Computed values

Q: What does r2SCAN give for CuAuZnGeSe4 (I-4, no. 82) (on the lattice of CuAuZnGeS4) (remark: without LO-TO splitting)?
A: The ω_max(Γ) is 306 cm⁻¹.